DFT results

- 4H-silicon carbide, nearest-neighbor N_C–Ga_Si pair: HSE net spin moment (charge 0) 0 μB
- monoclinic HfO2 [P21/c], N on O's site next to interstitial Cu: HSE (remark: N_O–Cu_i(+5) may not be converged) net spin moment (charge +5) 1 μB
- wurtzite AlN [P63mc], Mg on Al's site next to a vacancy of N: HSE net spin moment (charge +2) 0 μB, net spin moment (charge +1) 1 μB, net spin moment (charge 0) 0 μB, net spin moment (charge -1) 1 μB, net spin moment (charge -2) 0 μB
- wurtzite GaN [P63mc], Al on Ga's site next to In on Ga's site: HSE net spin moment (charge 0) 0 μB
- hexagonal lanthana [P3̄m1], nearest-neighbor Sr_La–N_O pair: HSE (remark: N_O–Sr_La(+6) may not be converged) net spin moment (charge +6) 0 μB